Crystal & Case & Method & Height between the outermost atoms [Å] & Mean distance from the doped site to its 3 nearest neighbours [Å] & Change in area per atom [%] \\
\hline
Sn3S4Se2 & P_Se in a sheet, x_P = 16.7% & DFT-r2SCAN & 3.264 & 2.617 & -0.998 \\